[r2SCAN+U] spinel MgCo2O4: magnetic moment = 0.00 μB/formula unit
[DFT (r2SCAN)] La2Th2Pu (#166): magnetic moment = 6.71 μB/formula unit
[DFT-PBEsol] rokühnite (H4FeO2Cl2) (remark: other calculations of this phase find no net moment): magnetic moment = 4.00 μB/formula unit
[DFT (r2SCAN)] Zr4CAs (Cmc21): magnetic moment = 0.00 μB/formula unit